DFT results

## Ge<sub>3</sub>Si<sub>13</sub> [Cm, monoclinic]
GFN1-xTB (tight binding) results
unit cell volume: 715.8 Å³
number of formula units Z: 2

## B<sub>2</sub>FeNb<sub>2</sub> [P4/mbm, tetragonal]
MACE-MPA-0 (machine-learned potential) results
unit cell volume (Z = 2): 112.5 Å³

## Hf<sub>3</sub>O<sub>12</sub>RuSr<sub>4</sub> [P4/mmm, tetragonal]
r2SCAN results
unit cell volume: 269.4 Å³
number of formula units Z: 1

## LuAP [Imma, orthorhombic]
PBEsol results
unit cell volume: 199.8 Å³
number of formula units Z: 4

## Ag2InCl5 [Cmcm]
PBEsol results
unit cell volume (32 atoms): 842.8 Å³

## Ba2Pd(AsO4)2 [C2/m]
r2SCAN results
unit cell volume (Z = 2): 456.6 Å³

## B6P [R-3m]
HSE06+D3 results
unit cell volume (hexagonal axes): 355.7 Å³
number of formula units Z: 6

## VCuZn2Ga2 [C2/m]
r2SCAN results
unit cell volume (Z = 2): 170.6 Å³

## Ba2HgWO6 [C2]
HSEsol results
unit cell volume (20 atoms): 391.8 Å³

## Li2BaNb2O7 [I4/mmm]
MACE-MPA-0 (machine-learned potential) results
unit cell volume (Z = 2): 305.5 Å³
volume per atom: 12.73 Å³

## rhombohedral silver tantalate [R3c, rhombohedral]
AM05 results
unit cell volume (hexagonal axes, Z = 6): 360.0 Å³

## AlMn<sub>6</sub>Pt [Pm-3, cubic]
r2SCAN results
unit cell volume (8 atoms): 121.5 Å³

## B<sub>2</sub>La<sub>5</sub>N<sub>6</sub> [C2/m, monoclinic]
r2SCAN results
unit cell volume: 404.8 Å³
number of atoms in the cell: 26

## stannite Cu<sub>2</sub>GeHgS<sub>4</sub> [I-42m, tetragonal]
SevenNet-l3i5 (machine-learned potential) results
unit cell volume (16 atoms): 327.6 Å³
volume per atom: 20.48 Å³

## Cs<sub>3</sub>InSb<sub>2</sub> [P-1, triclinic]
r²SCAN+rVV10 results
unit cell volume (Z = 4): 1051 Å³

## CoPtRh<sub>2</sub> [I-4m2, tetragonal]
r2SCAN results
unit cell volume (Z = 2): 109.1 Å³